Ag<sub>5</sub>Sn (space group R32, #155) / DFT-HSE06 / frequency of the lowest Γ-point optical mode (negative values denote imaginary frequencies): 64.84 cm⁻¹